crystal & symmetry & system & functional & remark & result & lab value \\
\hline
HfSiO4 & - & C migration by the interstitial mechanism, zircon-type, charge -2 & RPA+ on HSE06's orbitals & this method missed its lab check & ΔEm ([1 0 0] direction) 1.12 eV & - \\
melt-quenched amorphous (SnO2)0.769(ZnO)0.113(GeO2)0.092(In2O3)0.026 & - & - & r2SCAN with HSE06's shift & a learned potential made the glass & index of refraction at 633 nm 2.059 & - \\
HfZrSe3Te & C2/m & ultrathin sheet, 1 layer thick & LDA & - & VBM depth below vacuum 5.44 eV & - \\
CrS & P63/mmc & - & r²SCAN & - & E_f -0.87 eV per atom & CrS (phase not stated): formation enthalpy = -150.5 kJ/mol (298.15 K) \\
(001)-oriented Sr2In3Bi3 surface & Pmmm & top layer InBi, then In and, on the other side, top layer In, then Sr & r2SCAN+rVV10 & - & average surface energy 0.75 J/m²; mean direction-averaged surface stress (tensile positive) 0.5 N/m & - \\
Sr2MnN3 & P-1 & - & r²SCAN & - & vibrational free energy at 50 K 60 meV atom⁻¹; vibrational free energy at 100 K 58 meV atom⁻¹; vibrational free energy at 200 K 46 meV atom⁻¹; vibrational free energy at 298 K 26 meV atom⁻¹; vibrational free energy at 600 K -72 meV atom⁻¹; vibrational free energy at 1000 K -258 meV atom⁻¹ & - \\
CsBa(CO3)F & P-6m2 & - & r²SCAN & - & electron effective mass 0.56 m0 & - \\
Ti3W5 & Im-3m & - & GGA-PBEsol & - & minimum optical phonon frequency ω_min at the Γ point (imaginary modes negative) 117.7 cm-1 & - \\
CsCdH & Cmcm & - & r2SCAN+rVV10 & - & mean net atomic charge of Cs from Bader analysis 0.70 e; mean net atomic charge of Cd from Bader analysis -0.12 e; mean net atomic charge of H from Bader analysis -0.58 e & - \\
Zr5Ge2Te2 & Cmce & - & r²SCAN & - & R(450 nm) 42 %; R(550 nm) 45 %; R(633 nm) 50 %; R(650 nm) 50 % & - \\
Cs2Pt3S4 & Fmmm & electron carriers & HSE06 + SOC & - & Seebeck coefficient at 600 K and a carrier concentration of 1e+18 cm⁻³ -742 μV/K; Seebeck coefficient at 600 K and a carrier concentration of 1e+19 cm⁻³ -543 μV/K; Seebeck coefficient at 600 K and a carrier concentration of 1e+20 cm⁻³ -345 μV/K; Seebeck coefficient at 600 K and a carrier concentration of 1e+21 cm⁻³ -149 μV/K & - \\
CsMgP7 & P2_12_12_1 & - & r2SCAN+rVV10 & - & atomic volume 27.3 Å3/atom & - \\
Y4Mg3Ir2 & P2/m & - & r²SCAN & - & width of the hyperbolic region 0.00 eV; average interband ε₂ between 800 and 2500 nm 37 & - \\
PbFCl-type lanthanum fluorosulfide (001)/cubic aluminum phosphide (110) interface & - & - & r2SCAN+rVV10 & - & W_sep 0.298 J/m²; shortest interfacial contact distance 2.16 Å; interface dipole potential -0.109 eV & - \\
TaNb3Zn8 & P3m1 & - & r²SCAN & - & mean net atomic charge of Ta from Bader analysis 0.61 e; mean net atomic charge of Nb from Bader analysis 0.68 e; mean net atomic charge of Zn from Bader analysis -0.33 e & - \\
Hf6Zn5Ga & Immm & - & r²SCAN & - & imaginary dielectric function ε2 (interband only) at 3 eV 16; imaginary dielectric function ε2 (interband only) at 5 eV 6.5 & - \\